Simulation summary

Formula  Space group  Theory  ΔH_f [eV per atom]
BaVS3  Cc  r²SCAN  -1.67
Hf15WO32  Cm  r²SCAN  -3.55